r²SCAN+rVV10 with HSE06 band edges run on ordered Cd0.25Zn0.75Se (No. 115), hydrogen interstitial, growth conditions giving the lowest defect formation energy finished: formation energy in the +1 charge state with the Fermi level at the valence band maximum = 0.88 eV, formation energy in the 0 charge state with the Fermi level at the valence band maximum = 2.87 eV, formation energy in the -1 charge state with the Fermi level at the valence band maximum = 3.91 eV
r²SCAN with HSE06 band edges run on valentinite (Sb2O3), europium replacing antimony, growth conditions giving the lowest defect formation energy (remark: further charges may be stable) finished: formation energy in the 0 charge state with the Fermi level at the valence band maximum = 1.33 eV, formation energy in the -1 charge state with the Fermi level at the valence band maximum = 2.85 eV